## Na5Ag3S4 (Pccm)
DFT-r2SCAN results
conventional cell volume: 538.3 Å³
number of formula units Z: 2